lead nickelate (PbNiO₃) [R3c]
functional: r²SCAN+U
bulk modulus B: 151 GPa

Ni₄RhPt₅ [P4/mmm]
functional: r²SCAN
bulk modulus B: 239 GPa